Calculated properties

Ti$_{2}$VMoTe$_{5}$ (P2$_{1}$/m) by r2SCAN+rVV10 -> conventional cell volume 1770 Å³, number of atoms in the cell 72
Cu3Au-type TiIr$_{3}$ by DFT (LDA) -> conventional cell volume 55.23 Å³, number of formula units Z 1
KNi$_{3}$Sn$_{5}$ (P6/mmm) by DFT-PBE -> unit-cell volume 224.2 Å³, number of formula units Z 1
arsenious sulfide (R$\bar{3}$m) by r2SCAN+rVV10 -> cell volume V (hexagonal axes) 305.4 Å³, number of formula units Z 3
Ni$_{2}$AgPb (P4/mmm) by DFT-PBEsol -> cell volume V (4 atoms) 59.77 Å³
Ti$_{4}$TaNbP$_{2}$ (Amm2) by DFT-HSE06 -> cell volume V 245.1 Å³, number of formula units Z 2, volume per atom 15.32 Å³
AlRuO$_{3}$ (Pm$\bar{3}$m) by revPBE (remark: not the ground state) -> conventional cell volume (Z = 1) 51.97 Å³
Ca$_{2}$Ni$_{3}$ (P$\bar{3}$m1) by r2SCAN+rVV10 -> volume of the conventional unit cell (Z = 1) 109.8 Å³